DFT results

At the r²SCAN+rVV10 level, C11H16ClNO2 (space group P-1) shows a stiffness coefficient c45 of 0.0 GPa, a stiffness coefficient c46 of 1.0 GPa and a stiffness coefficient c56 of -0.7 GPa.
According to LDA, TiNiGe2 (space group No. 129) has a computed energy band gap of 0.0 eV.
At the r2SCAN level, LaNiIrAs2 (space group No. 129) shows a bulk modulus B of 145 GPa.
At the r2SCAN level, Hf3ZrBN3 (space group No. 221) shows a computed Eg (with SOC) of 0.00 eV.
At the r2SCAN level, CoGaAl2 (space group Cmcm) shows an electric field gradient Vzz at Co of -4.27 ×10²¹ V/m², an electric field gradient asymmetry η at the cobalt nucleus of 0.98, a size of the Co NMR quadrupolar coupling CQ of 43.4 MHz, a highest nuclear quadrupole resonance frequency of cobalt of 8.34 MHz, an electric field gradient Vzz at Ga of -8.71 ×10²¹ V/m² and an electric field gradient asymmetry η at the gallium nucleus of 0.48.
At the r²SCAN+rVV10 level, RaAl2(CO3)2(OH)4·3H2O (space group No. 2) shows a n(Al 3p) per atom summed over filled states of 0.7, an Al 3p-band center vs. VBM (occupied states) of -4.82 eV, a n(H 1s) per atom summed over filled states of 0.4, a H 1s-band center vs. VBM (occupied states) of -6.29 eV, a n(C 2p) per atom summed over filled states of 1.4 and a C 2p-band center vs. VBM (occupied states) of -5.52 eV.
At the r2SCAN level, LaMg3Co (space group No. 11) shows a stiffness coefficient c46 of 8.2 GPa.
According to r²SCAN+rVV10, hexagonal NbN(10-12) on top of cubic ZnAl2O4(100), lattice match 3 (remark: this method failed a lab check: work of separation) has an ideal work of separation of 4.44 J m⁻².